- orthorhombic YNiGa2Al2 intermetallic (Cmcm): r2SCAN Ni–Ga nearest-neighbor distance 2.30 Å, Ni–Al nearest-neighbor distance 2.39 Å, NN Ga–Ga separation 2.85 Å, Y–Ga nearest-neighbor distance 2.89 Å
- monoclinic Mg3Au2Ga4 intermetallic (C2/m): r2SCAN NN Ga–Ga separation 2.53 Å, Au–Ga nearest-neighbor distance 2.57 Å, Mg–Au nearest-neighbor distance 2.81 Å
- tetragonal NiPd2Al3 intermetallic (P4/mmm): r2SCAN Ni–Al nearest-neighbor distance 2.51 Å, Pd–Al nearest-neighbor distance 2.63 Å
- monoclinic Ca3Pu2ZrN6 (calcium plutonium zirconium nitride) (C2/m): r2SCAN Zr–N nearest-neighbor distance 2.28 Å, Pu–N nearest-neighbor distance 2.36 Å, Ca–N nearest-neighbor distance 2.51 Å